Calculated properties

Calculations on a vacancy on the O sublattice (V_O) in ordered Ba0.25Sr0.75O (#65) (4h position, fractional coordinates 0.26, 0, 0.5, optimal growth conditions for forming this defect) with r2SCAN with HSE06 band edges (remark: further charges may be stable) yield a formation energy with the Fermi level at midgap of -0.80 eV.
Calculations on La6C2O3N (#12) with r2SCAN yield a CIELAB lightness L* of 53, a CIELAB a* (+ red, − green) of -3, a b* (CIELAB color) of 3 and a chroma C* of 4.
With r2SCAN, we obtain for SrYGe3 (#63) an optical dielectric constant (real part, 633 nm) of 0.69 and an optical dielectric constant (imaginary part, 633 nm) of 15.
Calculations on ScSi4B18C (#12) with r2SCAN yield a V/N of 10 A^3/atom.
With vdW-DF2, we obtain for Sr2Bi2O5 (#62) a heat of formation of -2.2 eV atom⁻¹.
Calculations on La2YCoIn (#123) with r2SCAN yield an ε2 at 0.5 eV excluding the intraband (Drude) term of 66, an ε2 at 0.75 eV excluding the intraband (Drude) term of 53, an ε2 at 1 eV excluding the intraband (Drude) term of 42, an ε2 at 1.25 eV excluding the intraband (Drude) term of 26, an ε2 at 1.5 eV excluding the intraband (Drude) term of 13 and an ε2 at 2 eV excluding the intraband (Drude) term of 16.
With r2SCAN+D3(BJ), we obtain for a sheet of TiSTe (R-3m) (2 layers) an energy of cleavage of 0.4 J m-2.
With r2SCAN+rVV10, we obtain for a (100)-oriented surface of Zn2VN3 (#36) a surface energy σ of 1.4 J m-2.
Calculations on mobile holes (h⁺) in Ba2GaTaO6 (#225) with r2SCAN + SOC yield a Seebeck coefficient α for a doping density of 1e+18/cm³ at 900 K of 857 μV K⁻¹, a Seebeck coefficient α for a doping density of 1e+19/cm³ at 900 K of 658 μV K⁻¹, a Seebeck coefficient α for a doping density of 1e+20/cm³ at 900 K of 460 μV K⁻¹ and a Seebeck coefficient α for a doping density of 1e+21/cm³ at 900 K of 263 μV K⁻¹.
Calculations on YNiIr (#74) with r2SCAN yield a density ρ of 11.46 g/cc, a crystal binding energy relative to isolated atoms of 5.97 eV atom⁻¹ and a DOS at EF of 0.803 per eV per atom.
Calculations on NbRhGe (P-6m2) with r2SCAN yield a Nb 4d partial density of states at the Fermi level per eV per Nb atom of 0.40, a Rh 4d partial density of states at the Fermi level per eV per Rh atom of 0.26, a Ge 4s partial density of states at the Fermi level per eV per Ge atom of 0.019 and a Ge 4p partial density of states at the Fermi level per eV per Ge atom of 0.097.
Calculations on CrRuAs (#62) with r2SCAN yield a shear modulus G of 84.5 GPa, a Young modulus of 215 GPa, a ν of 0.27, a density ρ of 8.50 g/cc, a bulk modulus −V(∂P/∂V) of 154 GPa and a universal elastic anisotropy (AU) of 0.17.
With r2SCAN, we obtain for BeTiN2 (#62) a density ρ of 3.94 g/cc, a decomposition energy (negative if stable) of 72 meV/atom and a crystal binding energy relative to isolated atoms of 5.95 eV atom⁻¹.
Calculations on orthorhombic AgCuS(010)/cubic SrTiO3(100) with r2SCAN+rVV10 with HSE06 band edges yield a valence band offset ΔEv (positive if lower in SrTiO3) of 0.62 eV and a conduction band offset ΔEc (positive if lower in SrTiO3) of -1.58 eV.
Calculations on W3TeO12 (P1) with r2SCAN+U yield a calculated bandgap of 2.4 eV.
With PBEsol, we obtain for Na6Si2O7 (#13) a V/N of 13 A^3/atom.